{"compound": "CuNi₂O₃", "space_group": "P-3m1, no. 164", "method": "WC", "remark": "another spin order may be lower", "total spin moment [μB per formula unit]": 2.91}
{"compound": "Nb₂S", "space_group": "P4/nmm, no. 129", "method": "r2SCAN+rVV10", "total spin moment per formula unit [μB]": 0.00}
{"compound": "Ti₃Mn₄Si₄", "space_group": "Immm, no. 71", "method": "r2SCAN", "total spin moment [μB per formula unit]": 0.00}
{"compound": "Re₆IrPt", "space_group": "P-6m2, no. 187", "method": "r2SCAN", "net magnetic moment [μB per formula unit]": 0.00}
{"compound": "NiGeSe", "space_group": "F-43m, no. 216", "method": "PBEsol", "magnetic moment [μB per formula unit]": 0.00}
{"compound": "CsSi2O3N", "space_group": "P6322", "method": "r2SCAN+rVV10", "net moment [μB per formula unit]": 0.00}
{"compound": "ScFe₄Al₈", "space_group": "I4/mmm, no. 139", "method": "r2SCAN", "magnetic moment [μB per formula unit]": 6.68}
{"compound": "CaScBi", "space_group": "I4/mmm", "method": "PBEsol", "magnetic moment per formula unit [μB]": 0.6}
{"compound": "TmCoGe", "space_group": "Pnma, no. 62", "method": "PBEsol", "remark": "4f moments left out", "magnetic moment [μB/formula unit]": 0.00}
{"compound": "Fe₃NiS₆", "space_group": "R-3, no. 148", "method": "r2SCAN", "remark": "doubtful; another spin order may be lower", "total spin moment [μB/formula unit]": 6.00}
{"compound": "ZrBrCl", "space_group": "P-3m1", "method": "r2SCAN+rVV10", "magnetic moment [μB/formula unit]": 0.00}
{"compound": "Ru₃Co₄Rh", "space_group": "Pmm2, no. 25", "method": "PBEsol", "remark": "another spin order may be lower", "total magnetic moment [μB/formula unit]": 4.86}